Simulation summary

Ir2In3 (P-3m1) / r2SCAN / distance to the convex hull: 24 meV atom⁻¹ / energy of cohesion: 4.52 eV atom⁻¹ / N(EF): 0.61 per eV per atom / unenhanced Sommerfeld coefficient γ: 7.15 mJ/(mol K²) / density: 12.46 g/cm^3 / formation energy with SOC: -0.214 eV atom⁻¹